| Compound | Space group | Theory | Atomic orbital magnetic moment (most magnetic element) [Bohr magnetons] | Poisson's ratio (Voigt–Reuss–Hill average) | Isotropic aggregate V_P [km s⁻¹] | Polycrystalline shear wave velocity [km s⁻¹] | Θ_D (elastic) [K] |
|---|---|---|---|---|---|---|---|
| Fe3Al2Ga | P-3m1 | DFT-LDA | 0.038 | 0.271 | 7.050 | 3.954 | 586.0 |